Simulation summary

DFT-PBEsol gives the yttrium iron germanide YFe10Ge2 (#71) (compare: mixture) a GGA-PBEsol atomic volume of 12.47 Å^3/atom, a PBEsol formation enthalpy ΔH_f at 0 K of -0.148 eV atom⁻¹ and a largest atomic magnetic moment calculated with the PBEsol functional of 2.31 μ_B.